{"formula": "Ag5Cl8Y", "sg": "I-4", "xc": "r2SCAN", "E above hull [meV/atom]": 31, "cohesive energy Ec [eV per atom]": 3.24, "crystal density [g cm⁻³]": 4.90}
{"formula": "C32H18F4", "sg": "P-1", "xc": "r²SCAN+rVV10", "E above hull [meV/atom]": 193, "cohesive energy Ec [eV per atom]": 5.55, "crystal density [g cm⁻³]": 1.54}